Computed values

Q: What does PET-OMat-S (machine-learned potential) give for Nb4Co4SiGe3 (P-43m)?
A: The polycrystalline longitudinal sound velocity is 6.301 km/s, the aggregate shear-wave velocity VS is 3.470 km/s and the Debye temperature from elastic wave velocities is 462.4 K.

Q: What does PBEsol give for monoclinic Ag2Au3Cu (C2/m)?
A: The polycrystalline longitudinal sound velocity is 3.626 km/s, the aggregate shear-wave velocity VS is 1.486 km/s and the Debye temperature from elastic wave velocities is 198.8 K.